Calculated properties

With HSEsol, we obtain for Zn5CdS5Se in P3m1 a theoretical band gap Eg of 2.33 eV. With vdW-DF2, we obtain for CoMnCaBaO5 in I4/mmm a theoretical band gap Eg of 0.00 eV.